crystal & space group & system & method & remark & result \\
\hline
Ni3ZnO7 & R-3 & - & r2SCAN+U & - & calculated least direct gap 1.49 eV \\
In5Mn2Zr4 & P2/m & - & r²SCAN & - & magnon bandwidth 422 meV \\
RbGaSbH & P3m1 & neutral Ne interstitial, 36-atom cell & r²SCAN & - & largest shift of a host atom 0.184 Å \\
WBaN3 & P1 & - & r²SCAN & - & hole mass (at 19° from [111]) 0.86 m_e; hole mass (at 7° from [1−11]) 0.98 m_e; hole mass (at 26° from [1−1−1]) 6.2 m_e \\
AlKSe2 & R-3m & - & BEEF-vdW & - & mean electron effective mass 0.17 electron masses \\
TaPuBa2O6 & Fm-3m & - & r²SCAN & - & magnetisation 0.37 T \\
Ni2TaGa & Fm-3m & at 300 K & r²SCAN & metallic, and in good metals electrons carry most of the heat; the lattice part leaves out scattering by electrons, so may be too high & lattice thermal conductivity 2.0 W/(m K); isotopically pure lattice thermal conductivity 2.0 W/(m K); lattice thermal conductivity in 100 nm grains 1.8 W/(m K); lattice thermal diffusivity 0.66 mm²/s; isochoric heat capacity 3.05 MJ/(m³ K); heat capacity weighted anharmonic linewidth percent of frequency 7.0 \\
ZnWO4 (010) (P2/c) deposited on GaN (110) (F-43m) & - & - & r2SCAN+rVV10 & - & work of separation 0.820 J/m²; shortest distance across 2.07 Å; interface dipole -0.335 eV \\
Pd3K2Te4 & Fmmm & - & r2SCAN+rVV10 & - & mean Bader basin volume (K) 23.0 Å³; mean Bader basin volume (Pd) 23.0 Å³; mean Bader basin volume (Te) 36.8 Å³ \\
Co2S3 (dicobalt trisulfide) & Pbcn & - & r²SCAN & - & nearest neighbours (Co–S) 2.19 Å \\
CoMn & Cm & - & r²SCAN & - & electrons per atom (filled shells, Mn 3d) 5.7; band centre from the Fermi level (filled shells, Mn 3d) -2.85 eV; electrons per atom (filled shells, Co 3d) 7.8; band centre from the Fermi level (filled shells, Co 3d) -2.53 eV \\
C16H30CrO4P2 & P-1 & - & r2SCAN+rVV10 & - & elastic constant (C44) 7.9 GPa; elastic constant (C55) 9.4 GPa; elastic constant (C66) 5.7 GPa; elastic constant (C14) -0.1 GPa; elastic constant (C15) 0.0 GPa; elastic constant (C16) 0.9 GPa \\
ScY3O6 & Cmc21 & evaluated at temperature T = 600 K & r²SCAN & - & lattice thermal conductivity 2.6 W/(m K); isotopically pure lattice thermal conductivity 2.6 W/(m K); lattice thermal conductivity in 100 nm grains 2.2 W/(m K); lattice thermal diffusivity 0.89 mm²/s; isochoric heat capacity 2.89 MJ/(m³ K); heat capacity weighted anharmonic linewidth percent of frequency 4.9 \\
ErNaK2Br6 & P21/c & - & r2SCAN+rVV10 & - & formation energy -2.04 eV per atom \\
SnSr2Te2S2 & P21/m & holes in the valence band & HSE06+SOC & - & highest power factor over relaxation time (300 K) 3.0 ×10¹⁰ W/(m K² s); highest power factor over relaxation time (600 K) 8.1 ×10¹⁰ W/(m K² s); highest power factor over relaxation time (900 K) 13 ×10¹⁰ W/(m K² s) \\
Sr4HfTi3O12 & Cmmm & electrons & r2SCAN+SOC & - & Seebeck coefficient at 600 K (doping 1e+18 per cm³) -593 μV/K; Seebeck coefficient at 600 K (doping 1e+19 per cm³) -395 μV/K; Seebeck coefficient at 600 K (doping 1e+20 per cm³) -199 μV/K; Seebeck coefficient at 600 K (doping 1e+21 per cm³) -77 μV/K \\
CrTiAs2 & P-3m1 & - & r²SCAN & - & formation energy -0.73 eV per atom \\
LaFe2GeN & Cmcm & - & r2SCAN+SOC & - & magnetic anisotropy constant 1.59 MJ/m³; magnetic anisotropy energy 0.38 meV per magnetic atom \\
RbSbS2 & P-1 & - & r2SCAN+rVV10 & - & nearest neighbours (Sb–S) 2.40 Å; nearest neighbours (Rb–S) 3.26 Å \\
PuSrO2Cl & P21/m & - & r2SCAN shifted to the HSE06 gap & - & calculated onset above band gap 0.09 eV; onset of direct absorption at 10 per μm 2.56 eV; direct absorption at 589 nm 0.00 per μm; efficiency of an ideal solar cell 0.5 μm thick by direct absorption 15.2 % \\
Cu2SbPS8 & C2 & - & r2SCAN+D4 & - & mean electron effective mass 0.98 electron masses \\
Tc2Ho5O12 & C2/m & - & r²SCAN & 4f levels left out & energy above hull 0.0 meV/atom; density 8.27 g/cm³; net moment without 4f moments 0.00 μB per formula unit \\
TaAg3F8 & C2/c & - & r²SCAN & - & mean Bader charge (Ag) 0.82 e; mean Bader charge (Ta) 3.28 e; mean Bader charge (F) -0.72 e \\
Pd3IrV2 & Pmm2 & 193Ir Mössbauer effect & r²SCAN & - & isomer shift against Ir metal (Ir) 0.97 mm/s \\